a-N18.18O45.45Si36.36, F substituting for O (FO), mean over sites / HSE06 (remark: this method missed its lab check in oxides; a learned potential made the glass; HSE06 spreads holes too much in silica; only 1 of 6 sites gave a value) / vertical transition level (-1 → 0) relative to the valence band maximum: 0.29 eV / vertical (Franck–Condon) -1 → 0 transition level below the CBM: 5.03 eV
Zn3BeO4 (Pmn21), Al on Be's site / HSE06 / (+/0) CTL above the VBM: 3.43 eV / (+/0) CTL below the CBM: 0.06 eV